With r2SCAN, we obtain for C15 LuFe2 a density of 10.1 g/cm³. With PBEsol, we obtain for ThIr3B2 (P6/mmm) a density of 16.79 g/cm³, an energy above competing phases of -15 meV/atom and a states at Fermi level of 0.38 per eV per atom. With r2SCAN, we obtain for Ir4Si3Te (P21/c) a density of 12.02 g/cm³, an energy above competing phases of 89 meV/atom, a cohesive energy of 6.15 eV/atom and a states at Fermi level of 0.22 per eV per atom. Calculations on MgSbO2F (P21/m) with rVV10 yield a density of 4.703 g/cm³, a mean distance to the nearest neighbour of 1.995 Å, a lattice constant a of 4.830 Å, a lattice constant b of 3.941 Å, a lattice constant c of 7.312 Å and a β of the conventional cell of 91.05 °. As measured, CdSiP2 (I-42d) has a density of 4 g/cm³ (chalcopyrite). With r2SCAN, we obtain for chalcopyrite cadmium silicon phosphide a density of 3.96 g/cm³, an energy above competing phases of -114 meV/atom and a cohesive energy of 3.42 eV/atom. Calculations on Mg2PN3 (Cc) with r2SCAN yield a density of 3.09 g/cm³, an energy above competing phases of 85 meV/atom and a cohesive energy of 4.57 eV/atom. Calculations on Nb2ZnN (Cmcm) with r2SCAN yield a density of 8.10 g/cm³, an energy above competing phases of 128 meV/atom, a cohesive energy of 5.48 eV/atom and a states at Fermi level of 0.33 per eV per atom. Calculations on KNa2VO4 (I-42m) with r2SCAN yield a density of 2.78 g/cm³ and a cohesive energy of 4.74 eV/atom.